{"compound": "tantalum ditelluride (TaTe₂)", "space_group": "P6₃/mmc", "system": "isolated sheet, 4-layer stack", "method": "PBE+D3(BJ)", "cleaving energy [J/m2]": 0.7}
{"compound": "thorium protactinium antimonide ThPa₃Sb₅", "space_group": "P6₃/mcm", "method": "r2SCAN+rVV10", "mean atomic volume [A^3/atom]": 27}